DFT results

[r2SCAN] SrAl2O4 [C2, No. 5]: mean atoms-in-molecules (AIM) charge on Sr = 1.67 e, mean atoms-in-molecules (AIM) charge on Al = 2.56 e, mean atoms-in-molecules (AIM) charge on O = -1.70 e
[r2SCAN] TaSi2P2SeS [Pnma, No. 62]: computed smallest direct gap = 0.20 eV, computed E_gap with SO coupling = 0.00 eV
[r2SCAN] Ba2SrTe3 [Immm, No. 71]: shear elastic modulus = 19 GPa, elastic modulus = 48 GPa
[r2SCAN] zircon-type LuVO4 [I41/amd]: elastic compliance sum S11 + S12 at 0 K = 3.71 1/TPa, elastic compliance constant s13 at T = 0 K = -1.09 1/TPa, elastic compliance constant s33 at T = 0 K = 3.78 1/TPa
[r2SCAN] Cs3Pt6Ge4Si2 [Fmmm]: shear elastic modulus = 18 GPa, elastic modulus = 46 GPa
[PBEsol] ordered KSnAs0.5Sb0.25P0.25 [Cm, No. 8]: V/N = 31 Å3/atom
[PBEsol] ZrRu3C [Pm-3m]: smallest principal value of the phonon-limited resistivity tensor at room temperature with spin-orbit coupling (SOC) = 10.35 μΩ cm, anisotropy of the resistivity tensor (largest/smallest eigenvalue) with spin-orbit effects = 1.00, phonon-limited resistivity at 77 K from the Ziman formula, including spin-orbit coupling = 1.19 μΩ cm, temperature coefficient of the phonon-limited resistivity at room temperature with spin-orbit coupling = 0.382 % per K, Drude scattering time τ at room temperature (with SOC) = 25.8 fs, PBEsol plasma energy including spin-orbit coupling = 4.28 eV
[HSE06] KCuMoCl6 [C2/c, No. 15]: computed Eg = 1.6 eV
[r2SCAN] SrGa2Al3 [C2/m]: ρ × λ (worst axis) = 64.4 ×10⁻¹⁶ Ω m²
[r2SCAN+rVV10] Tl2Au2P2Se6 [C2/m, No. 12]: thallium electric field gradient (Vzz) = 3.49 ×10²¹ V/m², thallium electric field gradient (EFG) asymmetry parameter = 0.86, phosphorus electric field gradient (Vzz) = -1.07 ×10²¹ V/m², phosphorus electric field gradient (EFG) asymmetry parameter = 0.04
[r2SCAN] La2Ir2Si [C2/c, No. 15]: mean atoms-in-molecules (AIM) charge on La = 1.41 e, mean atoms-in-molecules (AIM) charge on Ir = -1.52 e, mean atoms-in-molecules (AIM) charge on Si = 0.21 e
[HSE06] amorphous Zr2Al2O7, V on Zr's site, mean over sites (remark: this method failed its lab check; a learned potential made the glass): effective correlation energy U for charge state 0 = 0.98 eV, effective correlation energy U for charge state -1 = 1.61 eV
[r2SCAN] Sc3InO [Pm-3m, No. 221]: DOS at EF = 0.65 per eV per atom
[r2SCAN+rVV10] ZrO2-terminated BaZrO3(001) (cubic perovskite type)/Ir(001) interface: interfacial separation = 2.15 Å
[r2SCAN] CsK2OsO4 [I-4m2, No. 119]: magnitude of ms(Os) with SOC = 0.32 Bohr magnetons
[r2SCAN with spin–orbit coupling] Bi2ZnF8 [C2/m], holes: thermopower S with 1e+18 carriers/cm³ at 600 K = 730 μV K⁻¹, thermopower S with 1e+19 carriers/cm³ at 600 K = 532 μV K⁻¹, thermopower S with 1e+20 carriers/cm³ at 600 K = 336 μV K⁻¹, thermopower S with 1e+21 carriers/cm³ at 600 K = 156 μV K⁻¹